Crystal, Space group, Functional, Remark, Largest atomic magnetic moment [μB], Spontaneous magnetization [T], Absolute spin polarisation at the Fermi level [%], FM stabilisation energy against the most favourable competing order [meV per magnetic atom]
NiIr2O5, "Pnnm, orthorhombic", r²SCAN+U, the magnetic order is undecided, 1.66, 0.00, 0.00, -2